crystal & symmetry & system & functional & result \\
\hline
Sr$_9$Ca$_{17}$CdO$_{27}$ (11$\bar{2}$0) & R3m, No. 160 & - & DFT (r2SCAN) & surface energy σ 1.46 J/m^2 \\
GdThPd2 & Amm2 & - & DFT (r2SCAN) & net spin moment 1.88 μB per atom \\
Y$_6$SeO$_{12}$ & R$\bar{3}$, No. 148 & Cl$_\text{O}$, site 18f at 0.04 0.18 0.89, in equilibrium with the phases into which the crystal would decompose & r2SCAN with HSE06 band edges & formation energy in the +1 charge state with the Fermi level at the valence band maximum 0.64 eV; formation energy in the 0 charge state with the Fermi level at the valence band maximum 3.07 eV; formation energy in the -1 charge state with the Fermi level at the valence band maximum 5.03 eV \\
LaAgOTe & P4/nmm, No. 129 & - & DFT (r2SCAN) & calculated band gap 2.02 eV \\